Crystal	Space group	Functional	Remark	Net magnetic moment [μB/formula unit]
rubidium niobium oxide (RbNb4O6)	No. 123	r2SCAN meta-GGA	-	0.00
lithium vanadium fluoride (LiVF5)	No. 15	r2SCAN+U	the magnetic order is undecided	1.00
KNbO3	P63/mmc	r2SCAN meta-GGA	-	0.00
intermetallic HfMnNi4	No. 216	r2SCAN meta-GGA	-	4.91
Bi2ZnTiO6	C2/m	r2SCAN+D4	-	0.00
Ga3CdHgAs3Se2	No. 9	r2SCAN meta-GGA	-	0.00
intermetallic Sc2Pd3Sn	No. 164	r2SCAN meta-GGA	-	0.00
intermetallic MnFe4Co15	No. 123	r2SCAN meta-GGA	another spin order may be lower	41.29
lanthanum nickel phosphide (La2Ni12P5)	No. 11	r2SCAN meta-GGA	-	0.00
intermetallic UPt	No. 63	r2SCAN meta-GGA	-	0.00
Na7B3N3Cl7	Pmm2	r2SCAN meta-GGA	-	0.00
intermetallic MnFeCo2Ni4	No. 115	RPBE	another spin order may be lower	11.71
intermetallic Cu2PtGa	No. 123	r2SCAN meta-GGA	-	0.00
titanium niobium telluride (TiNb2Te6)	No. 12	vdW-DF-cx	-	0.00
intermetallic Sc3Mg4Al	No. 99	r2SCAN meta-GGA	the magnetic order is undecided	0.83
thallium tin iodide (Tl6SnI10)	No. 163	r2SCAN meta-GGA	-	0.00
titanium bismuth aluminum oxide (TiBiAl2O6)	No. 146	PW91	another spin order may be lower	1.00
LiKP2S6	No. 1	r2SCAN+rVV10	-	0.00
SrAl2C2	P-3m1	r2SCAN+rVV10	-	0.00
intermetallic HfNb3	No. 225	r2SCAN meta-GGA	-	0.00
lithium tungsten selenide (Li2WSe4)	No. 82	r2SCAN+rVV10	-	0.00
InClF2	P42/mnm	r2SCAN+rVV10	-	0.00
intermetallic Ta2CrMn3	No. 166	vdW-DF2	-	2.82
intermetallic Rh2FeAl	No. 225	r2SCAN meta-GGA	-	4.53